DFT results

Mg3Pd7As4 (C2/m); r2SCAN; ωp 3.34 eV; square root of the mean-square Fermi velocity 4.51 ×10⁵ m/s; ρ·λ 22.0 ×10⁻¹⁶ Ω m²; ħω_p,min 2.18 eV; plasma frequency along the direction where it is highest 4.08 eV; resistivity × MFP along the best axis 15.3 ×10⁻¹⁶ Ω m²